DFT (PBEsol) predicts that ordered Sn0.5Ge2.5C [Cmm2] has a lowest ω_opt(Γ) (< 0 if imaginary) of 72.76 cm^-1. DFT (PBEsol) gives Hg2Zn3S2Te3 [R3m] a lowest ω_opt(Γ) (< 0 if imaginary) of 17.40 cm^-1. PET-MAD-S 1.6 (machine-learned potential) gives Y6Mg2AlIn3 [I4mm] a lowest ω_opt(Γ) (< 0 if imaginary) of 55.23 cm^-1. PET-OMat-S (machine-learned potential) predicts that K6O2S [P-31m] (at 3 GPa) has a lowest ω_opt(Γ) (< 0 if imaginary) of -43.04 cm^-1. DFT (PBEsol) predicts that InGeGaTe3 [I4mm] has a lowest ω_opt(Γ) (< 0 if imaginary) of 19.75 cm^-1. DFT (r2SCAN) gives AgP3O6 [P2/m] a lowest ω_opt(Γ) (< 0 if imaginary) of -314.8 cm^-1. DFT (PBEsol) gives YScAg4 [Cmmm] a lowest ω_opt(Γ) (< 0 if imaginary) of 22.58 cm^-1, an EPC constant λ of 0.158 and an electron MFP at 300 K of 16.24 nm. DFT (PBEsol) gives CsLiHfBr4Cl2 [C2] a lowest ω_opt(Γ) (< 0 if imaginary) of 24.60 cm^-1, a mean electronic dielectric constant ε_∞ of 2.995 and a zero-frequency electronic refractive index (directional average) of 1.731. SevenNet-0 (machine-learned potential) gives AlAsO4 (aluminum orthoarsenate) [Cmmm] a lowest ω_opt(Γ) (< 0 if imaginary) of 177.6 cm^-1. PET-OMat-S (machine-learned potential) gives Mn4Fe2GeSi [P-4m2] (at 8 GPa) a lowest ω_opt(Γ) (< 0 if imaginary) of 158.2 cm^-1. DFT (r2SCAN) gives α-bismuth trioxide ((001) biaxial strain, ε = -0.8%) a lowest ω_opt(Γ) (< 0 if imaginary) of 38.74 cm^-1, a mean electronic dielectric constant ε_∞ of 5.985 and a zero-frequency electronic refractive index (directional average) of 2.446. In the lab, unstrained Bi2O3 (monoclinic, P21/c) shows a refractive index of 2.45 (at 589 nm, only one index listed). HISS gives MoIr [P4/mmm] a lowest ω_opt(Γ) (< 0 if imaginary) of 145.2 cm^-1. B3LYP predicts that FrCsPb2F6 [Fm-3m] ((111) biaxial strain, ε = -1.6%) has a lowest ω_opt(Γ) (< 0 if imaginary) of -59.05 cm^-1. DFT (PBEsol) gives SrF2 (strontium difluoride) [P-62m] (in the unit cell of BaF2) a lowest ω_opt(Γ) (< 0 if imaginary) of -80.21 cm^-1, a mean electronic dielectric constant ε_∞ of 2.332, a zero-frequency electronic refractive index (directional average) of 1.527 and an optical anisotropy Δn (n_e − n_o) of -0.018. When unstrained SrF2 (Fm-3m) is measured, the electronic permittivity is 2.08 (square of refractive index, labelled sodium D line) and the refractive index is 1.5 (at 200 nm). DFT (PBEsol) gives ZrRhPdCu [Pmmm] (in the unit cell of ZrRhPdAu) a lowest ω_opt(Γ) (< 0 if imaginary) of 117.5 cm^-1. DFT (r2SCAN) gives Zn2Cd2OTe3 [C2] a lowest ω_opt(Γ) (< 0 if imaginary) of 46.40 cm^-1. DFT (r2SCAN) gives Sr2MnO2Cl2 [I4/mmm] (ε_[001] = -1.6%, uniaxial) a lowest ω_opt(Γ) (< 0 if imaginary) of 88.86 cm^-1. DFT (PBEsol) predicts that Ta3ZrC4 [P-6m2] has a lowest ω_opt(Γ) (< 0 if imaginary) of 68.74 cm^-1, a phonon contribution to the basal-plane electrical resistivity at 300 K of 55.58 uOhm cm, an e-ph resistivity at 300 K (I ∥ c) of 35.53 uOhm cm, an EPC constant λ of 0.978 and an electron MFP at 300 K of 3.402 nm. DFT (r2SCAN) predicts that Al3BN2P2 [P-4m2] ((001) biaxial strain, ε = +2.4%) has a lowest ω_opt(Γ) (< 0 if imaginary) of 189.1 cm^-1. PET-OMat-S (machine-learned potential) predicts that TiRhAs [P-62m] has a lowest ω_opt(Γ) (< 0 if imaginary) of 75.22 cm^-1. hybrid DFT (HSE06) gives HgHf2Ti [P4/mmm] a lowest ω_opt(Γ) (< 0 if imaginary) of 72.14 cm^-1. hybrid DFT (HSE06) gives La2ZnGa [Pmm2] a lowest ω_opt(Γ) (< 0 if imaginary) of 21.11 cm^-1. DFT (r2SCAN) gives In3AlN3P [P3m1] a lowest ω_opt(Γ) (< 0 if imaginary) of 41.69 cm^-1. PBEsol+D4+SOC predicts that FrK3Br4 [Cmmm] (in the unit cell of FrRb3Br4) has a lowest ω_opt(Γ) (< 0 if imaginary) of 32.12 cm^-1.